| Formula | Symmetry | Method | Result |
|---|---|---|---|
| Ca2Se4Zr | Pbam | r²SCAN+rVV10 | mean Bader charge (Ca) 1.50 e; mean Bader charge (Zr) 2.10 e; mean Bader charge (Se) -1.28 e |
| CrFeB2 | Pmc21 | r2SCAN | mean Bader charge (Cr) 0.94 e; mean Bader charge (Fe) 0.47 e; mean Bader charge (B) -0.70 e |
| copper germanide (Cu3Ge) | I4/mmm | r2SCAN | mean Bader charge (Cu) 0.04 e; mean Bader charge (Ge) -0.11 e |
| CaVRh2 | P4/mmm | r2SCAN | mean Bader charge (Ca) 1.24 e; mean Bader charge (V) 1.23 e; mean Bader charge (Rh) -1.24 e |
| AsBaCaMgSb | Cmc21 | r²SCAN+rVV10 | mean Bader charge (Ba) 1.33 e; mean Bader charge (Ca) 1.39 e; mean Bader charge (Mg) 1.53 e; mean Bader charge (Sb) -2.10 e; mean Bader charge (As) -2.15 e |
| In6S7 | P21/m | r2SCAN | mean Bader charge (In) 1.17 e; mean Bader charge (S) -1.00 e |
| CsCeCl5 | C2/c | r²SCAN+rVV10 | mean Bader charge (Cs) 0.89 e; mean Bader charge (Ce) 2.19 e; mean Bader charge (Cl) -0.62 e |
| Ru3S2Sn2 | R-3m | r2SCAN | mean Bader charge (Ru) -0.04 e; mean Bader charge (Sn) 0.74 e; mean Bader charge (S) -0.68 e |